First-principles data

formula  space group  case  method  remark  result
Cu2ZnGeTe4  I-4  -  r2SCAN+rVV10  -  compression modulus 57 GPa
SrAgIO6  P312  -  r²SCAN  -  me* 5.20 m_e
Mn4Ir2GaSi  P-4m2  -  r2SCAN + SOC  -  mL(Ga) with spins along the c direction 0.002 μ_B; mL(Si) with spins along the c direction 0.005 μ_B; orbital magnetic moment of gallium with spins along the a axis -0.001 μ_B; orbital magnetic moment of silicon with spins along the a axis 0.000 μ_B
olivine-type NaYGeO4 (1 2 1) surface  -  -  r²SCAN  -  surface energy per unit area 1.13 J/m^2
amorphous La49Ti23Zr16Sc12 oxide  -  -  r2SCAN+rVV10  a learned potential made the glass  constant-volume specific heat (harmonic approximation, 500 K) 0.486 J g⁻¹ K⁻¹; constant-volume specific heat (harmonic approximation, 600 K) 0.499 J g⁻¹ K⁻¹
Ga2SiS  I-42d  temperature: 600, carriers: holes, doping: 19  AMSET, without screening, in r2SCAN with spin-orbit coupling  -  AMSET hole drift mobility at T = 600 K 22 cm²/Vs; p-type Seebeck coefficient S (10¹⁹ cm⁻³, 600 K, AMSET) 535 μV/K; AMSET power factor S²σ at optimal hole doping at 600 K 51.0 μW/(cm K²)
TlCdInI5Br  P1  -  MACE-MPA-0 (machine-learned potential)  -  polycrystalline shear wave velocity 0.899 km s⁻¹; Debye temperature (elastic) 85.71 K
LiSrAg2  P6_3/mmc  -  r²SCAN  -  mean atomic volume 24.8 Å³/atom
LiScS2  P3m1  -  r2SCAN+rVV10  -  compression modulus 57 GPa
BaSr2Re2O9  R-3m  -  r²SCAN  -  net magnetic moment μ 0.00 μB per atom
LiInMo3O8  P3m1  In on Mo's site  r2SCAN with HSE06 band edges  further charges may be stable  charge-state transition level (+/0) referenced to the VBM 1.17 eV; donor ionization energy (+/0) 1.51 eV; acceptor ionization energy (0/-) 2.01 eV; charge-state transition level (0/-) under the CBM 0.67 eV
Fm-3m CeO2(110) on P21/m Bi2In4S9(001)  -  -  r2SCAN+rVV10 with HSE06 band edges  -  valence band discontinuity ΔEv (positive if higher in the film) -1.69 eV